Task: estimate the rVV10 result for Bi3SbSe2Te4 (No. 160) (-1.5% axial strain in the [1-100] direction).
Answer: strain energy per atom 1.150 meV atom⁻¹ and σ (uniaxial, tension positive) -0.738 GPa